compound & functional & min. ΔE$_{ex}$ with the 2nd layer [eV] & ΔE for CO adsorption [eV] \\
\hline
Pd$_{3}$Au on Au(111) with an interlayer of Pt (T = 250 °C, strain = −2%) & RPBE & 0.04 & -1.71 \\